Simulation summary

rock salt TlBr (Fm3̄m) by r2SCAN => clamped-ion dielectric permittivity ε(∞) 4.52, frequency of the lowest-lying optic mode at the zone centre 56 cm-1, top of the phonon spectrum at Γ with the LO–TO correction applied 110 cm-1, average polar-mode frequency ⟨ω⟩ 56 cm-1 [experiment: TlBr (CsCl type, Pm-3m): electronic permittivity = 5.41]
Sc₁₆O₂₁ (P1̄) by r2SCAN => clamped-ion dielectric permittivity ε(∞) 7.68, lowest optical phonon frequency 96 cm-1, top of the phonon spectrum at Γ with the LO–TO correction applied 691 cm-1, largest principal value of Z*(Sc) 7.13 e, refractive index for light polarised along the slowest principal axis 3.13
LiZr2N3 (Immm) by r2SCAN => clamped-ion dielectric permittivity ε(∞) 8.90, frequency of the lowest-lying optic mode at the zone centre 152 cm-1, top of the phonon spectrum at Γ with the LO–TO correction applied 723 cm-1, average polar-mode frequency ⟨ω⟩ 235 cm-1
ZrSn₆F₁₆ (C2/c) by r2SCAN => clamped-ion dielectric permittivity ε(∞) 3.08
CsYO₂ (I4̄2d) by r2SCAN => clamped-ion dielectric permittivity ε(∞) 3.14, frequency of the lowest-lying optic mode at the zone centre 56 cm-1, top of the phonon spectrum at Γ with the LO–TO correction applied 679 cm-1
NaScS2 (R3m) by r2SCAN => clamped-ion dielectric permittivity ε(∞) 5.47
KPdTlAs2 (Cmcm) by r2SCAN => clamped-ion dielectric permittivity ε(∞) 19.87
BaAgP (P63/mmc) by r2SCAN => clamped-ion dielectric permittivity ε(∞) 10.77
AlNbV₂O₉ (C2/m) by r2SCAN => clamped-ion dielectric permittivity ε(∞) 5.26, lowest optical phonon frequency -146 cm-1, top of the phonon spectrum at Γ with the LO–TO correction applied 1047 cm-1, refractive index for light polarised along the slowest principal axis 2.38, largest principal value of Z*(V) 7.96 e
PdP₄S₅ (Pbca) by r2SCAN => clamped-ion dielectric permittivity ε(∞) 6.44
BaHBO₂ (P2₁/c) by r2SCAN => clamped-ion dielectric permittivity ε(∞) 3.04, frequency of the lowest-lying optic mode at the zone centre 43 cm-1, top of the phonon spectrum at Γ with the LO–TO correction applied 2230 cm-1
WO₃ (Cmcm) by r2SCAN => clamped-ion dielectric permittivity ε(∞) 5.16 [experiment: WO3 (P21/c): electronic permittivity = 5 (300 K)]